With r2SCANh, we obtain for cubic BaSrCrRuO6 in #216 a band gap by r2SCANh of 1.77 eV and an excess of the least direct gap over the band gap by r2SCANh of 0.14 eV.